DFT results

Q: What does r2SCAN give for NaCu2PdCl6 (R-3)?
A: The calculated energy gap is 0.0 eV.

Task: estimate the r2SCAN result for GdRuO4 (C2/c).
Answer: calculated energy gap 0.9 eV

Q: What does HSE06 give for Tl6HgBr8 (R-3)?
A: The calculated energy gap is 2.6 eV.

Q: What does r²SCAN0 give for Zn2OCl2 (Fddd) (+1.5% uniaxial deformation along [001], cell otherwise fixed)?
A: The calculated energy gap is 5.0 eV.